r²SCAN+rVV10 gives P3121 Te(10-10) on R-3m SrNiF6(11-20) a work per unit area to separate the interface into two free surfaces of 0.49 J m-2, a smallest cross-interface atomic separation of 2.70 Å and an interfacial dipole energy of -2.67 eV.